Ba$_{2}$Ag$_{5}$AsSe$_{5}$S in Cm by BEEF-vdW => conventional cell volume 734.5 Å³, number of atoms in the cell 28, volume per atom 26.23 Å³
IrNi$_{4}$Zn$_{5}$ in P4/mmm by DFT-r2SCAN => volume of the conventional unit cell 119.8 Å³, number of formula units Z 1, volume per atom 11.98 Å³
Y$_{2}$Zr$_{2}$Rh$_{3}$ in R$\bar{3}$m by PET-OMat-S (machine-learned potential) => unit cell volume (hexagonal axes, 21 atoms) 449.5 Å³, volume per atom 21.41 Å³
CsZnSbBrCl$_{5}$ in P1 by DFT-PBEsol => unit-cell volume 300.2 Å³, number of formula units Z 1, volume per atom 33.36 Å³